Ba2La2Cu2Se3S3 (P-1), 2 + 2 superlattice | PET-MAD-S 1.6 (machine-learned potential) | bulk modulus B 46 GPa
TlC₃H₂S (P1̄) | r²SCAN | bulk modulus B 18 GPa
SnF₄ (Cmmm) | r2SCAN+rVV10 | bulk modulus B 41 GPa
LaAgSi2 (Cmcm) | r²SCAN | bulk modulus B 93 GPa
V₄SnC₂P (P6̄m2) | r²SCAN | bulk modulus B 182 GPa
Pd₃SbAs (C2/m) | r²SCAN | bulk modulus B 111 GPa
Ba₃Ga₄Si₂ (C2/m) | r²SCAN | bulk modulus B 49 GPa
ZnB12C2 (Imma) | r²SCAN | bulk modulus B 240 GPa
Fe2Ge (Pnma) | r²SCAN | bulk modulus B 111 GPa
Sc₅Cu₄Al (P4/mmm) | r²SCAN | bulk modulus B 92 GPa
MoRh5 (P-62m) | r²SCAN | bulk modulus B 291 GPa
UOs₃B₂ (P6/mmm) | r²SCAN | bulk modulus B 294 GPa
Ru₃Ir (P6₃/mmc) | r²SCAN | bulk modulus B 353 GPa
Fe5Ir3 (Cmmm) | r²SCAN | bulk modulus B 237 GPa
ordered AlP₀.₂As₀.₆Sb₀.₂ (Imm2) | PET-OMAD-S (machine-learned potential) | bulk modulus B 66 GPa
LaYGa₂Al₂ (P3̄m1) | PET-OMat-S (machine-learned potential) | bulk modulus B 61 GPa
BaZnMnSe₃ (Cmcm) | r2SCAN+rVV10 | bulk modulus B 47 GPa
RbLi2Sb (R-3m) | GGA-PBEsol | bulk modulus B 17 GPa
Nb (Fd-3m) | ADP (force field) | bulk modulus B 163 GPa [measured: Nb (Im-3m): bulk modulus 170 GPa (polycrystal, 293 K)]
ordered Sr₀.₂₅Ca₀.₇₅Mg₂ (R3m) | r²SCAN | bulk modulus B 30 GPa
Ba₆IrPdAg₂ (R3) | r²SCAN | bulk modulus B 21 GPa
TiMnB3 (Cmcm) | r²SCAN | bulk modulus B 240 GPa
PrCuAl (P6̄2m) | r²SCAN | bulk modulus B 73 GPa
NbZnGaAl (I4̄m2) | r²SCAN | bulk modulus B 133 GPa